DFT results

Task: estimate the r2SCAN+rVV10 with HSE06 band edges result for SiC(110) (F-43m) contacted by η′-Cu6Sn5(001) (remark: this method failed a lab check: a barrier's change between two metals on one substrate).
Answer: n-type Schottky barrier 0.748 eV and p-type Schottky barrier 1.48 eV

Q: What does r2SCAN with hybrid band edges give for amorphous Al0.7Nb0.3O1.8 on GaN (remark: a learned potential made the glass; this method failed a lab check: barrier for electrons)?
A: The conduction band offset (Al0.7Nb0.3O1.8 relative to GaN) is 1.496 eV.